DFT results

GeMn₂PrSi [Cmcm]
functional: PBEsol+SOC
remark: doubtful: the reference from which the result counts may be unsound
ΔH_mix relative to PrMn₂Si₂ (I4/mmm) and PrMn₂Ge₂ (I4/mmm): -4.828 meV/atom